Ca16AuTi15O48 (space group P1) by r²SCANh -> cell volume V 893.6 Å³, number of atoms in the cell 80, volume per atom 11.17 Å³
MgPdAg (space group No. 8) by r2SCAN meta-GGA -> cell volume V (Z = 4) 195.5 Å³
LiRhSe2 (space group P-3m1) by MS2 -> cell volume V 71.76 Å³, number of formula units Z 1
Ti4Ni3 (space group No. 191) by r2SCAN meta-GGA -> cell volume V 94.95 Å³, number of formula units Z 1
gamma′-Fe4N by BLYP -> cell volume V (Z = 1) 56.85 Å³, volume per atom 11.37 Å³
Nb3SBr7 (space group No. 156) by r²SCAN+rVV10 -> cell volume V 277.0 Å³, number of atoms in the cell 11
La5ScSb6 (space group No. 12) by DFT (PBEsol) -> cell volume V (Z = 2) 769.1 Å³
Ta2Nb4C3N3 (space group No. 156) by vdW-DF-cx -> cell volume V (Z = 1) 129.1 Å³, volume per atom 10.76 Å³
HgIn4Te3 (space group No. 13) by r²SCAN+rVV10 -> cell volume V (16 atoms) 469.8 Å³, volume per atom 29.36 Å³
Nb2VMn3 (space group P4/mmm) by SOGGA -> cell volume V (6 atoms) 77.95 Å³
ordered Ta1.5Nb0.5O5 (space group No. 6) by MACE-MPA-0 (machine-learned potential) -> cell volume V (14 atoms) 200.4 Å³
Pb2ZnF6 (space group I4/mmm) by r2SCAN meta-GGA -> cell volume V (18 atoms) 247.3 Å³